[r2SCAN+rVV10] monoclinic AuAsO₂ [C2]: average Bader volume per Au atom = 27.1 Å³, average Bader volume per As atom = 11.4 Å³, average Bader volume per O atom = 15.1 Å³
[r2SCAN] LaRh2Al10 [Cmcm]: average Bader volume per La atom = 21.2 Å³, average Bader volume per Rh atom = 32.4 Å³, average Bader volume per Al atom = 12.8 Å³
[r2SCAN+U] triclinic NiMn₃Cr₂(PO₄)₆ [P1]: average Bader volume per Ni atom = 8.7 Å³, average Bader volume per Mn atom = 7.3 Å³, average Bader volume per Cr atom = 8.8 Å³, average Bader volume per P atom = 2.8 Å³, average Bader volume per O atom = 14.5 Å³
[r2SCAN] orthorhombic Ag₅Au [Amm2]: average Bader volume per Ag atom = 16.9 Å³, average Bader volume per Au atom = 19.5 Å³